First-principles data

Formula  Symmetry  Functional  Result
monoclinic Sc8Ni2Pt  C2/m  DFT-r2SCAN  unit cell volume 437.8 Å³; number of atoms in the cell 22; volume per atom 19.90 Å³
MgSrO4  I422  PBEsol+D3  cell volume V 137.4 Å³; number of formula units Z 2
hexagonal Mn2SnSb  P6_3/mmc  DFT-r2SCAN  cell volume V 171.7 Å³; number of formula units Z 2
Cu10AlSn  P-62m  DFT-r2SCAN  conventional cell volume 150.2 Å³; number of formula units Z 1
orthorhombic Ba3AlAs3  Cmce  r2SCAN+rVV10  unit cell volume (Z = 8) 1815 Å³; volume per atom 32.41 Å³
ScHf4Tc3O  P4/mmm  DFT-r2SCAN  conventional cell volume 150.1 Å³; number of atoms in the cell 9; volume per atom 16.68 Å³
trigonal Hg2SeTe  P3m1  PET-MAD-S 1.6 (machine-learned potential)  unit cell volume 130.7 Å³; number of formula units Z 1
TiAuAl2  P4/mmm  HISS+SOC  cell volume V (4 atoms) 61.94 Å³; volume per atom 15.48 Å³